First-principles data

Formula; Symmetry; System; Method; Result
Mg5RhAg; P4/mmm; -; AM05; B0 61 GPa
ZnMnTeO6; P-31c; at 600 K; r2SCAN+U; "κ_lat (a axis) 4.7 W/m·K; b-direction phonon thermal conductivity kph 4.7 W/m·K; lattice thermal conductivity κl in the c direction 2.6 W/m·K"